Simulation summary

CaBa$_{2}$Cl$_{6}$ (Immm, No. 71) was studied in r²SCAN+rVV10, where its minimum Ca–Cl interatomic distance equals 2.90 Å and its minimum Ba–Cl interatomic distance equals 3.11 Å. In$_{8}$Pd$_{3}$Ba$_{3}$ (Immm, No. 71) was studied in r²SCAN, where its minimum Pd–In interatomic distance equals 2.73 Å, its minimum Ba–Pd interatomic distance equals 3.29 Å and its minimum Ba–In interatomic distance equals 3.52 Å. C9H11N3O2S (Cc) was studied in r²SCAN+rVV10, where its minimum H–O interatomic distance equals 0.99 Å, its minimum H–N interatomic distance equals 1.01 Å, its minimum C–H interatomic distance equals 1.08 Å, its minimum C–N interatomic distance equals 1.30 Å, its minimum C–O interatomic distance equals 1.35 Å and its C–C nearest-neighbor distance equals 1.37 Å. Al$_{2}$Pt$_{5}$Mg (I4/mmm, No. 139) was studied in r²SCAN, where its minimum Pt–Al interatomic distance equals 2.57 Å and its minimum Mg–Pt interatomic distance equals 2.85 Å. Mo$_{4}$UCaO$_{16}$ (P2/c, No. 13) was studied in r²SCAN, where its minimum Mo–O interatomic distance equals 1.71 Å, its minimum U–O interatomic distance equals 1.80 Å and its minimum Ca–O interatomic distance equals 2.32 Å. Within r²SCAN, Ir$_{3}$Rh$_{2}$Y$_{2}$B$_{4}$ (Fmmm, No. 69) is found to have a minimum Ir–B interatomic distance of 2.11 Å, a minimum Rh–B interatomic distance of 2.24 Å and a minimum Y–B interatomic distance of 2.96 Å. Within r²SCAN+rVV10, CaCs$_{2}$Br$_{4}$ (I4/mmm, No. 139) is found to have a minimum Ca–Br interatomic distance of 2.81 Å and a minimum Cs–Br interatomic distance of 3.54 Å. PdRhNi$_{2}$ (Pmmm, No. 47) was studied in r²SCAN, where its Ni–Ni nearest-neighbor distance equals 2.56 Å, its minimum Ni–Rh interatomic distance equals 2.57 Å and its minimum Ni–Pd interatomic distance equals 2.63 Å.